formula; symmetry; theory; photon energy at which the direct absorption coefficient reaches 1 μm⁻¹ [eV]; calculated absorption threshold measured from the band-gap energy [eV]; photon energy at which the direct absorption coefficient reaches 10 μm⁻¹ [eV]; α_direct at λ = 589 nm [per μm]; theoretical maximum power conversion efficiency of a 0.5 μm thick solar cell from direct absorption [%]
NaZnInCl6; P-31c; r2SCAN+rVV10 shifted to the HSE06 gap; 5.21; 0.12; 5.55; 0.00; 0.0
RbKPaCl6; P-31c; r2SCAN+rVV10 shifted to the HSE06 gap; 4.94; 1.45; 5.03; 0.00; 0.1
orthorhombic Mg₁₄NiCoO₁₆; Pmmm; r2SCAN+U shifted to the HSE06 gap; 5.11; 0.48; 5.36; 0.00; 0.0
NiCr2GeO6; R3; r2SCAN+U shifted to the HSE06 gap; 4.52; 0.10; 4.76; 0.00; 0.0
CaC2-type barium dicarbide; -; r2SCAN shifted to the HSE06 gap; 3.55; 0.68; 4.67; 0.00; 0.9
orthorhombic thallium(I) tetrachloroaluminate; Pnma; r2SCAN shifted to the HSE06 gap + SOC; 5.44; 0.09; 5.64; 0.00; 0.0
monoclinic NaNpO(PO₄); C2/c; r2SCAN shifted to the HSE06 gap; 3.49; 0.28; 3.79; 0.00; 1.4
triclinic C₃H₁₀ClN₃S; P-1; r2SCAN+rVV10 shifted to the HSE06 gap; 5.96; 0.08; 6.05; 0.00; 0.0